double perovskite La2MgRhO6 by DFT-HSE06 => electron mass in the lightest direction 2.0 m_e, electron mass in the heaviest direction 11 m_e, electron density of states mass 2.6 m_e, effective density of conduction states at 300 K 1.1e+20 per cm³, hole mass 4.2 m_e, hole mass in the lightest direction 2.9 m_e
Cu2 Hg1 Se2 Sn1 Te2 [C2] by HSE06 + spin-orbit coupling => electron mass in the lightest direction 0.055 m_e, electron mass in the heaviest direction 0.069 m_e, electron density of states mass 0.049 m_e, effective density of conduction states at 300 K 2.8e+17 per cm³, hole mass 0.57 m_e, hole mass in the lightest direction 0.44 m_e